huntite-type YFe3(BO3)4 (R32) by r2SCAN → cell volume (hexagonal axes, Z = 3) 597.0 Å³
FeMn3C4 (Pmm2) by PBEsol → cell volume (Z = 1) 72.74 Å³
Gd2ScInO (P4/mmm) by PBEsol+U (remark: not the ground state) → cell volume 102.4 Å³, number of atoms in the cell 5
W3V2C (P4_132) by PBE → cell volume (Z = 4) 324.7 Å³
SiGe7 (P-43m) by r2SCAN+rVV10 → cell volume 178.9 Å³, number of formula units Z 1
SnAlCuS4 (I-4) by r2SCAN → cell volume 306.7 Å³, number of atoms in the cell 14
Mn7PrTmP4 (Pmn2_1) by PBE → cell volume 372.1 Å³, number of formula units Z 2, volume per atom 14.31 Å³
InSm3S6 (Pnnm) by r2SCAN → cell volume 894.4 Å³, number of formula units Z 4
ZnSr2O3 (Immm) by r2SCAN → cell volume (Z = 2) 179.0 Å³
V5Se8 (P-1) by PBEsol → cell volume 463.8 Å³, number of formula units Z 2, volume per atom 17.84 Å³
AlRb3F6 (I4/mmm) by PBEsol → cell volume (Z = 2) 362.1 Å³
Ba2GeO4 (Fddd) by PBEsol → cell volume (56 atoms) 1016 Å³
Rb2PbSnI6 (P4/mmm) by PBE → cell volume (10 atoms) 508.9 Å³
Mn5O8 (C2/m) by r2SCAN+U+rVV10 → cell volume (Z = 2) 270.4 Å³, volume per atom 10.40 Å³
TiNiAl4 (Amm2) by r2SCAN+rVV10 → cell volume 171.9 Å³, number of atoms in the cell 12
Al2FeMn (P4/mmm) by PBEsol → cell volume (Z = 1) 48.07 Å³, volume per atom 12.02 Å³
SnPdAuIn (P3m1) by PBE → cell volume 87.58 Å³, number of atoms in the cell 4
Y2GeHfO7 (Cm) by r2SCAN → cell volume 331.9 Å³, number of atoms in the cell 22
BiNa5O5 (C2/m) by r2SCAN → cell volume (22 atoms) 302.1 Å³
MoZn2SrN4 (Pc) by r2SCAN → cell volume (16 atoms) 225.4 Å³
Al2GaInSb4 (Cm) by r2SCAN → cell volume 491.3 Å³, number of formula units Z 2
Hf6N5 (C2/m) by r2SCAN → cell volume 277.4 Å³, number of atoms in the cell 22
NbB4 (P6_3/mmc) by LDA → cell volume (10 atoms) 85.14 Å³
ScNbRu4 (F-43m) by vdW-DF-cx → cell volume (24 atoms) 372.1 Å³
HgB2C8N8 (P-3m1) by r2SCAN+D3(BJ) → cell volume (Z = 1) 312.1 Å³, volume per atom 16.43 Å³
TaNaN2 (R-3m) by LDA → cell volume (hexagonal axes, Z = 3) 137.8 Å³
Ga5Mn3 (Pmmm) by PBEsol → cell volume 109.2 Å³, number of atoms in the cell 8
GeZrO4 (R-3m) by PBEsol → cell volume (hexagonal axes) 360.5 Å³, number of formula units Z 6
Ag8OF3 (P-3m1) by PBEsol → cell volume 170.2 Å³, number of formula units Z 1
rhombohedral In2ZnS4 (R3m) by r2SCAN+D4 → cell volume (hexagonal axes, Z = 3) 478.8 Å³
MnCu3KS4 (P-43m) by optB86b-vdW → cell volume (Z = 1) 188.1 Å³, volume per atom 20.90 Å³
zinc-blende ZnSe (F-43m) by PET-OMat-S+D3(BJ) (machine-learned potential) → cell volume (8 atoms) 181.4 Å³, volume per atom 22.67 Å³